crystal & symmetry & system & theory & CIELAB yellow-blue coordinate b* & chroma in the L*a*b* color space & flat-surface absorptance averaged over the solar spectrum [%] & daylight transmittance at a film thickness of 10 nm [%] & photon-energy span of the hyperbolic band [eV] & reflectance contrast between polarisations at 633 nm [points] \\
\hline
Ac3Os & R-3c & wavelength: 633, thickness: 10 & DFT (r2SCAN) & -1 & 2 & 43 & 23 & 0.00 & 5 \\